Simulation summary

## LaCuSnSe3 (Pnma, no. 62)
DFT (r2SCAN) results
principal component of the electric field gradient at the lanthanum site: 5.90 ×10²¹ V/m²
(Vxx − Vyy)/Vzz at the La site: 0.88
magnitude of CQ(La): 29.4 MHz
max. NQR freq. (La): 5.77 MHz
principal component of the electric field gradient at the copper site: -1.51 ×10²¹ V/m²
(Vxx − Vyy)/Vzz at the Cu site: 0.09